compound & space group & system & measured & functional & remark & result \\
\hline
triclinic TmWO$_{4}$Cl & P-1, #2 & at 300 K & - & r2SCAN & - & median mean free path Λ of thermal energy carriers 22 nm; median v$_{g}$ of heat-carrying phonons 2.2 km s⁻¹; κ-weighted median phonon relaxation time 8.9 ps \\
BiInO3 & R3c & - & - & r²SCAN shifted to the HSE06 gap & - & zero-frequency electronic refractive index 2.25; high-frequency dielectric constant 5.06; refractive index at a wavelength of 589 nm 2.34; double refraction at long wavelengths 0.051; birefringence Δn at 589 nm 0.066; reciprocal dispersive power 20 \\
orthorhombic SrPdBi$_{2}$ & Cmcm, #63 & - & - & r²SCAN+rVV10 & - & first-neighbor distance r(Pd–Bi) 2.68 Å; first-neighbor distance r(Sr–Bi) 3.54 Å \\
(0001)-oriented rhombohedral K$_{2}$LiAlH$_{6}$ surface & R-3m, #166 & terminated by half a layer of Li, with KH$_{3}$ beneath, from the bulk band edges & - & r2SCAN & - & surface electron affinity (EA) -0.43 eV \\
monoclinic Sr$_{2}$GaAsN & P2$_{1}$/m, #11 & - & - & r2SCAN & - & electric field gradient V$_{zz}$ at Ga -9.30 ×10²¹ V/m²; η$_{Q}$(Ga) 0.24; Ga NQCC (absolute value) 38.5 MHz; highest zero-field quadrupole resonance frequency of the Ga nuclei 19.4 MHz; electric field gradient V$_{zz}$ at As -9.15 ×10²¹ V/m²; η$_{Q}$(As) 0.48 \\
hexagonal Ag$_{5}$Al$_{4}$ & P6$_{3}$/mcm, #193 & - & - & PBEsol & - & enthalpy of formation -0.02 eV per atom \\
monoclinic Bi$_{6}$ZnO$_{8}$(SO$_{4}$)$_{2}$ & C2, #5 & - & - & r2SCAN & - & B/G 1.82; compressional wave velocity 3.48 km s⁻¹; v$_{t}$ 1.96 km s⁻¹; average elastic wave velocity v$_{m}$ 2.18 km s⁻¹; Debye temperature θ$_{D}$ 267 K; minimum lattice thermal conductivity 0.69 W/m·K \\
trigonal K$_{3}$HBr$_{2}$ & P-3m1, #164 & - & - & HSE06 & - & calculated band gap E$_{g}$ 4.60 eV \\
orthorhombic Nb$_{3}$Ni$_{3}$Rh$_{2}$ & Pmmm, #47 & - & - & r2SCAN & - & calculated band gap E$_{g}$ 0.00 eV \\
orthorhombic YCdScTe$_{4}$ & Imma, #74 & - & - & r²SCAN+rVV10 & - & crystallographic density D$_{x}$ 5.38 g cm⁻³; ΔE vs. competing phases 22 meV per atom; crystal binding energy relative to isolated atoms 4.09 eV per atom \\
Na2Ca3CeSe6 & C2/m & - & - & r²SCAN+rVV10 & - & E$_{hull}$ 11 meV per atom; crystal binding energy relative to isolated atoms 4.44 eV per atom; crystallographic density D$_{x}$ 4.21 g cm⁻³ \\
GeAs & Fm-3m & - & GeAs (tetragonal high-pressure phase (distorted NaCl), quenched, I4mm): density = 6.1 g/cm³ (X-ray density) & r2SCAN & - & crystallographic density D$_{x}$ 6.31 g cm⁻³; ΔE vs. competing phases 215 meV per atom; crystal binding energy relative to isolated atoms 3.22 eV per atom; electronic DOS g(E$_{F}$) 0.30 per eV per atom \\
(0001)-oriented rhombohedral MgPd$_{3}$O$_{7}$ surface & R-3, #148 & - & - & r2SCAN & - & surface ionization potential (IP) 7.85 eV \\
trigonal SnSbAs & P3m1, #156 & - & - & r²SCAN+rVV10 & - & σ$_{abs}$/V for a small spherical nanoparticle in water at λ = 400–700 nm 4.1 μm²/μm³; σ$_{abs}$/V for a small spherical nanoparticle in water at λ = 700–1350 nm 0.95 μm²/μm³ \\
FeRh2Se4 & C2/m & (20-1) surface, ending in Se over Rh, Se and Fe & - & r2SCAN & - & surface energy 0.49 J/m2 \\
GaAs & - & Si migration by the vacancy mechanism, zinc-blende, on Ga's site, paired with a vacancy of Ga, charge -2 & - & HSE06 & this method missed its lab check & activation energy for 3D migration 2.57 eV \\